When orthorhombic CuSr2O3 in Immm (uniaxial strain ε = +1% along [001]) is calculated with PBEsol, the lowest optical phonon frequency at Γ (imaginary shown as negative) is 117.5 1/cm.
When tetragonal Ba5Sb2O2 in P4/mmm is calculated with r2SCAN+rVV10, the max. AOFM for longitudinal acoustic waves is 33.16 10⁻¹⁵ s³/kg, the highest value of the Brillouin figure n⁷p²/(ρv) is 1082 10⁻⁹ m² s/kg, the orientation-averaged dn/dp is 16.58 10⁻³ per GPa and the stress-optical constant C_max is 25.93 per TPa.
We ran BEEF-vdW on BaSrZr2O6 in R3m and found that its formation energy from the elements is -3.37 eV/atom.
We ran r2SCAN on hexagonal LaCO3F in P-62m and found that its minimum C–O interatomic distance is 1.28 angstrom and its minimum La–F interatomic distance is 2.37 angstrom.